First-principles data

crystal & method & remark & result \\
\hline
tetragonal palladium(II) selenide (001) covered by orthorhombic antimony trisulfide (100) & r2SCAN+rVV10 & - & work of separation W$_{sep}$ 0.529 J/m2; shortest nearest-neighbor distance across the interface 2.37 Å; interface dipole Δ -0.709 eV \\
rhombohedral BiAlO$_{3}$(11$\bar{2}$0) covered by hexagonal vanadium aluminum carbide (0001) & r2SCAN+rVV10 & this method failed a lab check: work of separation & work of separation W$_{sep}$ 3.75 J/m2 \\
cubic YbHg(111) covered by hexagonal ZrNi$_{3}$(0001) & r2SCAN+rVV10 & - & work of separation W$_{sep}$ 3.01 J/m2; shortest nearest-neighbor distance across the interface 2.63 Å; contact potential difference Φ(ZrNi$_{3}$) − Φ(YbHg) 1.08 eV \\
hexagonal tungsten disulfide (0001) covered by hexagonal beryllium oxide (0001)A & r2SCAN+rVV10 & - & work of separation W$_{sep}$ 0.374 J/m2; shortest nearest-neighbor distance across the interface 2.94 Å; interface dipole Δ 0.0764 eV \\